{"formula": "monoclinic RbV2(PO4)3", "sg": "C2, #5", "xc": "r²SCAN+U", "formation energy relative to the convex hull [meV atom⁻¹]": 7, "density ρ [g/cc]": 3.40}
{"formula": "Cd3In2Se3S3", "sg": "R3", "xc": "r²SCAN+rVV10", "formation energy relative to the convex hull [meV atom⁻¹]": 62, "crystal binding energy relative to isolated atoms [eV/atom]": 3.13, "density ρ [g/cc]": 4.90}
{"formula": "triclinic C18H16CuNa2O16", "sg": "P-1, #2", "xc": "r²SCAN+rVV10", "formation energy relative to the convex hull [meV atom⁻¹]": 125, "crystal binding energy relative to isolated atoms [eV/atom]": 5.09, "density ρ [g/cc]": 2.03}
{"formula": "hexagonal K6HgSe4", "sg": "P63mc, #186", "xc": "r²SCAN+rVV10", "formation energy relative to the convex hull [meV atom⁻¹]": 0.0, "crystal binding energy relative to isolated atoms [eV/atom]": 2.75, "density ρ [g/cc]": 3.45, "E_form (SOC) [eV/atom]": -1.195, "experiment": "density 3.404 g/cm³ (hexagonal, X-ray density, X-ray diffraction)"}
{"formula": "tetragonal Sr2ScO3F", "sg": "P4/nmm, #129", "xc": "DFT (r2SCAN)", "formation energy relative to the convex hull [meV atom⁻¹]": 18, "crystal binding energy relative to isolated atoms [eV/atom]": 6.00, "density ρ [g/cc]": 4.53}
{"formula": "orthorhombic La3Sc5", "sg": "Cmmm, #65", "xc": "DFT (r2SCAN)", "formation energy relative to the convex hull [meV atom⁻¹]": 98, "crystal binding energy relative to isolated atoms [eV/atom]": 3.89, "density ρ [g/cc]": 4.60}
{"formula": "monoclinic In5Se5Cl", "sg": "P21/m, #11", "xc": "r²SCAN+rVV10", "formation energy relative to the convex hull [meV atom⁻¹]": 16, "crystal binding energy relative to isolated atoms [eV/atom]": 3.29, "density ρ [g/cc]": 5.75}
{"formula": "orthorhombic MgPd2PtO6", "sg": "Cmmm, #65", "xc": "DFT (r2SCAN)", "formation energy relative to the convex hull [meV atom⁻¹]": 39, "crystal binding energy relative to isolated atoms [eV/atom]": 4.32, "density ρ [g/cc]": 7.93, "E_form (SOC) [eV/atom]": -1.063}
{"formula": "CaPuO2I", "sg": "P21/m", "xc": "DFT (r2SCAN)", "formation energy relative to the convex hull [meV atom⁻¹]": 6, "crystal binding energy relative to isolated atoms [eV/atom]": 5.37, "density ρ [g/cc]": 6.37, "E_form (SOC) [eV/atom]": -2.892}
{"formula": "monoclinic YAgSe2", "sg": "Cm, #8", "xc": "DFT (r2SCAN)", "formation energy relative to the convex hull [meV atom⁻¹]": 35, "crystal binding energy relative to isolated atoms [eV/atom]": 4.41, "density ρ [g/cc]": 6.00, "experiment": "YAgSe2 (orthorhombic, AgErSe2 type, P212121): density 5.79 g/cm³ (X-ray density)"}
{"formula": "Ga(SO4)(OH)", "sg": "C2/c", "xc": "DFT (r2SCAN)", "formation energy relative to the convex hull [meV atom⁻¹]": 0.0, "crystal binding energy relative to isolated atoms [eV/atom]": 4.38, "density ρ [g/cc]": 3.74}
{"formula": "tetragonal TlHBr2", "sg": "I4/mcm, #140", "xc": "r²SCAN+rVV10", "formation energy relative to the convex hull [meV atom⁻¹]": 0.0, "crystal binding energy relative to isolated atoms [eV/atom]": 2.53, "density ρ [g/cc]": 5.65, "E_form (SOC) [eV/atom]": -0.571}
{"formula": "tetragonal HgFe2S2", "sg": "I4/mmm, #139", "xc": "r²SCAN+rVV10", "formation energy relative to the convex hull [meV atom⁻¹]": 55, "crystal binding energy relative to isolated atoms [eV/atom]": 3.72, "density ρ [g/cc]": 5.81, "E_form (SOC) [eV/atom]": -0.353}
{"formula": "C4H7N3O3", "sg": "P21/c", "xc": "r²SCAN+rVV10", "formation energy relative to the convex hull [meV atom⁻¹]": 403, "crystal binding energy relative to isolated atoms [eV/atom]": 4.36, "density ρ [g/cc]": 1.63}
{"formula": "orthorhombic CsNpNbO6", "sg": "Imma, #74", "xc": "DFT (r2SCAN)", "formation energy relative to the convex hull [meV atom⁻¹]": 0.0, "crystal binding energy relative to isolated atoms [eV/atom]": 6.06, "density ρ [g/cc]": 5.99, "E_form (SOC) [eV/atom]": -2.923}
{"formula": "monoclinic SrCuPdF6", "sg": "C2, #5", "xc": "r²SCAN+U", "formation energy relative to the convex hull [meV atom⁻¹]": 57, "density ρ [g/cc]": 4.57}
{"formula": "monoclinic AgHg3F7", "sg": "C2/m, #12", "xc": "DFT (r2SCAN)", "formation energy relative to the convex hull [meV atom⁻¹]": 51, "crystal binding energy relative to isolated atoms [eV/atom]": 2.43, "density ρ [g/cc]": 8.13, "E_form (SOC) [eV/atom]": -1.462}
{"formula": "monoclinic NH4Au(SCN)2", "sg": "C2/c, #15", "xc": "r²SCAN+rVV10", "formation energy relative to the convex hull [meV atom⁻¹]": 158, "crystal binding energy relative to isolated atoms [eV/atom]": 4.14, "density ρ [g/cc]": 3.34, "E_form (SOC) [eV/atom]": -0.043}
{"formula": "monoclinic KMnTiCl6", "sg": "C2/c, #15", "xc": "r²SCAN+U+rVV10", "formation energy relative to the convex hull [meV atom⁻¹]": 9, "density ρ [g/cc]": 2.43}
{"formula": "tetragonal CaSe2", "sg": "I4/mcm, #140", "xc": "DFT (r2SCAN)", "formation energy relative to the convex hull [meV atom⁻¹]": 59, "crystal binding energy relative to isolated atoms [eV/atom]": 3.87, "density ρ [g/cc]": 4.46}
{"formula": "monoclinic C14H14Cl2N4Pb", "sg": "P2/c, #13", "xc": "r²SCAN+rVV10", "formation energy relative to the convex hull [meV atom⁻¹]": 223, "crystal binding energy relative to isolated atoms [eV/atom]": 4.83, "density ρ [g/cc]": 2.10, "E_form (SOC) [eV/atom]": -0.093}
{"formula": "AgF2", "sg": "Cmce", "xc": "r²SCAN+rVV10", "formation energy relative to the convex hull [meV atom⁻¹]": 0.0, "crystal binding energy relative to isolated atoms [eV/atom]": 2.99, "density ρ [g/cc]": 5.95, "experiment": "AgF2 (orthorhombic, Pbca): density 5.942 g/cm³"}
{"formula": "hexagonal NdTbH2I4", "sg": "P-6m2, #187", "xc": "r²SCAN+rVV10", "remark": "4f levels left out", "formation energy relative to the convex hull [meV atom⁻¹]": 4, "density ρ [g/cc]": 6.13, "E_form (SOC) [eV/atom]": -1.408}
{"formula": "tetragonal zircon BiVO4", "sg": "I41/amd, #141", "xc": "DFT (r2SCAN)", "formation energy relative to the convex hull [meV atom⁻¹]": 0.0, "crystal binding energy relative to isolated atoms [eV/atom]": 5.17, "density ρ [g/cc]": 6.26, "E_form (SOC) [eV/atom]": -2.019, "experiment": "density 6.25 g/cm³ (dreyerite, X-ray)"}
{"formula": "tetragonal Ag4CuF6", "sg": "P4/mnc, #128", "xc": "DFT (r2SCAN)", "formation energy relative to the convex hull [meV atom⁻¹]": 53, "crystal binding energy relative to isolated atoms [eV/atom]": 3.18, "density ρ [g/cc]": 6.72}
{"formula": "LaNb3O9", "sg": "P21/m", "xc": "DFT (r2SCAN)", "formation energy relative to the convex hull [meV atom⁻¹]": 0.0, "crystal binding energy relative to isolated atoms [eV/atom]": 6.89, "density ρ [g/cc]": 5.46}
{"formula": "KLiCd3O4", "sg": "Cm", "xc": "DFT (r2SCAN)", "formation energy relative to the convex hull [meV atom⁻¹]": 1, "crystal binding energy relative to isolated atoms [eV/atom]": 3.28, "density ρ [g/cc]": 5.49}
{"formula": "RbMn2Br6", "sg": "C2/m", "xc": "r²SCAN+U+rVV10", "formation energy relative to the convex hull [meV atom⁻¹]": 91, "density ρ [g/cc]": 3.64}
{"formula": "cubic Ba2AlUS6", "sg": "Fm-3m, #225", "xc": "DFT (r2SCAN)", "formation energy relative to the convex hull [meV atom⁻¹]": 31, "crystal binding energy relative to isolated atoms [eV/atom]": 4.99, "density ρ [g/cc]": 4.96, "E_form (SOC) [eV/atom]": -1.909}
{"formula": "rhombohedral Sr3Ca3TiS8", "sg": "R-3m, #166", "xc": "r²SCAN+rVV10", "formation energy relative to the convex hull [meV atom⁻¹]": 55, "crystal binding energy relative to isolated atoms [eV/atom]": 5.04, "density ρ [g/cc]": 3.00}
{"formula": "orthorhombic Cs8As2Se", "sg": "Immm, #71", "xc": "r²SCAN+rVV10", "formation energy relative to the convex hull [meV atom⁻¹]": 3, "crystal binding energy relative to isolated atoms [eV/atom]": 2.06, "density ρ [g/cc]": 4.53}
{"formula": "trigonal Rb3Mg2PuCl9", "sg": "P-3m1, #164", "xc": "r²SCAN+rVV10", "formation energy relative to the convex hull [meV atom⁻¹]": 46, "crystal binding energy relative to isolated atoms [eV/atom]": 3.71, "density ρ [g/cc]": 3.49, "E_form (SOC) [eV/atom]": -2.247}